Calculated properties

Calculations on Ag3AsO4 [R3c] (+0.5% uniaxial strain along [11-20]) with r²SCAN yield a lattice constant c of 10.59 Å, a density of 6.615 g/cm³, a mean distance to the nearest neighbour of 1.919 Å, a shortest distance from As to its first shell of neighbours of 1.697 Å, a longest distance from As to its first shell of neighbours of 1.716 Å and a mean transverse strain of -0.211 %. As measured, unstrained Ag3AsO4 (P-43n) has a density of 6.657 g/cm³. Calculations on NbMo2O6 [P42/mnm] (+3% biaxial strain in the (100) plane) with r²SCAN yield a lattice constant c of 8.795 Å, a density of 6.034 g/cm³, a mean distance to the nearest neighbour of 1.987 Å, a shortest distance from O to its first shell of neighbours of 1.943 Å, a longest distance from O to its first shell of neighbours of 2.149 Å and a strain normal to the (100) plane of -3.735 %. Calculations on KZn2AlS4 [I-42m] with r²SCAN (remark: doubtful: two programs disagree under PBEsol) yield a lattice constant c of 9.297 Å. Calculations on BaCuZn3 [I4mm] with r²SCAN (remark: doubtful: two programs disagree under PBEsol) yield a lattice constant c of 10.95 Å.